SrLiSb (#62) / r2SCAN with spin–orbit coupling (remark: The undoped crystal's own electrons and holes change the coefficient by 10 μV/K or more up to 10¹⁸ per cm³ at 900 K, and the second set's often at heavier doping and lower temperature too. Those values hang on the gap, and on giving electrons and holes the same relaxation time. r2SCAN usually makes a gap too narrow. HSE06 gives these bands a gap of 1.01 eV) / intrinsic thermopower at 600 K with a scattering rate proportional to the density of states: 427 μV/K / intrinsic thermopower at 900 K with a scattering rate proportional to the density of states: 298 μV/K
zinc blende ZnS (#216) / r2SCAN0 / calculated band gap E_g: 4.38 eV; vs observed: band gap 3.8 eV (sphalerite, p-type)
Ga₄CoSr (#51) / DFT-r2SCAN / magnetic moment per atom: 0.00 Bohr magnetons per atom
Pt₄NiV (#65) / DFT-r2SCAN / Im ε_inter at ħω = 0.5 eV: 98 / Im ε_inter at ħω = 0.75 eV: 65 / Im ε_inter at ħω = 1 eV: 67 / Im ε_inter at ħω = 1.25 eV: 63 / Im ε_inter at ħω = 1.5 eV: 58 / Im ε_inter at ħω = 2 eV: 43
YGe₃N₃ (#182) / DFT-r2SCAN / magnetic moment per atom: 0.00 Bohr magnetons per atom
C15 Pt₂La / DFT-r2SCAN / free-carrier plasma energy without interband screening: 3.08 eV / lowest plasmon energy: 12.46 eV / localized surface plasmon resonance quality factor −ε_1/ε_2 at 633 nm: 0.14 / percentage of solar radiation absorbed by an opaque slab: 41 % / luminous transmittance T_lum for a 10 nm thin film: 23 % / ⟨ε_2^inter⟩ (800–2500 nm): 46
CoNi6Al (P4/mmm) / DFT-r2SCAN / d ln M/d ln V: 0.63 / modulus of hydrostatic compression: 208 GPa
IrCs₂O₂Cl₄ (#139) / r2SCAN+rVV10 shifted to the HSE06 gap / calculated excess of the optical onset over the energy gap: 0.06 eV / photon energy at which the direct absorption coefficient reaches 10 μm⁻¹: 3.76 eV / 589 nm absorption coefficient due to k-conserving transitions: 0.00 per μm / ideal solar conversion efficiency of a 0.5 micron thick PV cell without phonon-assisted absorption: 6.1 %
Ag₃P₁₁ (#8) / DFT-r2SCAN / energy of the nonpolar reference structure relative to the polar phase: 168 meV atom⁻¹
Sc7TiP8 (Fm-3m), (100) surface / DFT-r2SCAN (remark: on the Sc3TiP4 side of (100), next to P and Ti) / r2SCAN dissociative adsorption energy of H₂ (adjacent fragments): 1.23 eV
In₂Ni₃Se₂ shandite / TASK / near-Fermi-level density of states (DOS, window half-width ≈ 0.2 eV): 0.495 states/eV per atom
MgTlSbI₆ (#149) / r2SCAN+rVV10 / average Bader charge of Tl: 0.62 e / average Bader charge of Mg: 1.68 e / average Bader charge of Sb: 1.07 e / average Bader charge of I: -0.56 e
Mn₂BO₃F (#62) / r2SCAN+U / 11 component of the elastic stiffness tensor in Voigt notation: 220 GPa / 12 component of the elastic stiffness tensor in Voigt notation: 88.9 GPa / 13 component of the elastic stiffness tensor in Voigt notation: 92.4 GPa / 22 component of the elastic stiffness tensor in Voigt notation: 159 GPa / 23 component of the elastic stiffness tensor in Voigt notation: 71.3 GPa / 33 component of the elastic stiffness tensor in Voigt notation: 199 GPa
Ta₂Mn₄O₉ (#165), temperature: 300 K / r2SCAN+U / median MFP of heat-carrying phonons: 33 nm / median v_g of heat-carrying phonons: 2.8 km/s / median τ of heat-carrying phonons: 9.6 ps
Mo₄V₅Ti₂ (#12) / DFT-r2SCAN / distance between the nearest vanadium and molybdenum atoms: 2.49 angstrom / distance between the nearest titanium and vanadium atoms: 2.71 angstrom
Ag5Pb2O6 (P-31m), (11-20) surface, ending in O over Ag2Pb2 (out of Ag3Pb2) and O / DFT-r2SCAN / E_vac − E_F: 4.74 eV